formula  symmetry  case  functional  remark  result  measured
Nb2GaC(0001) with a NbRh3(111) overlayer  -  -  r2SCAN+rVV10  -  work of separation 5.40 J m-2; minimum distance across the interface d_min 2.49 Å; contact potential difference Φ(NbRh3) − Φ(Nb2GaC) 0.328 eV  -
tetragonal calcium palladium antimonide (CaPd9Sb2)  P4/mmm  -  r²SCAN  -  theoretical bandgap 0.00 eV  -
KCr(SO4)2  P-3  -  r2SCAN+U  -  ΔHf -1.93 eV per atom  KCr(SO4)2 (phase not stated): formation enthalpy -562 kcal/mol, or -2.03 eV/atom (298 K)
tetragonal dysprosium copper antimonide (DyCuSb2)  P4/nmm  -  r²SCAN  -  partial DOS of Dy 5d states at EF per eV and Dy atom 0.25; partial DOS of Cu 3d states at EF per eV and Cu atom 0.095; partial DOS of Sb 5s states at EF per eV and Sb atom 0.029; partial DOS of Sb 5p states at EF per eV and Sb atom 0.36  -
triclinic ordered Hf0.75Zr0.25O2  P-1  Zr_i defect  r2SCAN with HSE06 band edges  further charges may be stable  ZPL position for hole capture by a center of charge +3 2.99 eV; lattice relaxation energy for hole capture by the +3 charge state 0.90 eV; ⟨ħω⟩ (h⁺ capture, initial q = +3) 70 meV; lower bound to the Huang-Rhys S factor for hole capture at a centre in charge state +3 12.9; vertical emission energy for radiative hole capture by the +3 state 2.09 eV  -
monoclinic cesium copper mercury chloride (Cs2Cu2HgCl6)  C2/m  -  r2SCAN+rVV10  -  electric field gradient Vzz at Cs 1.71 ×10²¹ V/m²; electric field gradient asymmetry η at the cesium nucleus 0.25; magnitude of e²qQ/h at the Cs site 0.142 MHz; maximum cesium nuclear quadrupole resonance (NQR) frequency 0.030 MHz; electric field gradient Vzz at Cu 10.9 ×10²¹ V/m²; electric field gradient asymmetry η at the copper nucleus 0.04  -
Pd6HfGe4  P-6m2  -  rMS-RPBEl  -  density of states within about 0.4 eV of the Fermi energy 0.342 states/eV per atom  -
olivine-type Tm2ZnS4  -  -  revPBE+D3  -  ΔHf -1.77 eV per atom  -
monoclinic C8H4MnO4  P2/c  -  r2SCAN+rVV10  -  theoretical 1L band gap 1.93 eV  -
Ti3Si4C7  R3m  at 3 GPa  r²SCAN  -  V/N 11.3 A^3/atom  -
Zr2MnGa8  P4/mmm  -  r²SCAN  -  resistivity–mean free path product along the worst axis 21.9 ×10⁻¹⁶ Ω m²  -
tetragonal barium nickel phosphide (BaNi2P2)  I4/mmm  (001) plane strained biaxially by +2.4%  GGA-PBEsol  -  lowest Γ-point phonon frequency excluding acoustic modes (imaginary reported as negative) 72.18 cm-1  -